Calculated properties

At the r2SCAN+rVV10 level, Sn(IO3)4 (P-1) shows a hole density-of-states effective mass of 2.5 mₑ, a Nv at room temperature of 9.9e+19 cm⁻³ and a VB1–VB2 splitting of 0.28 eV.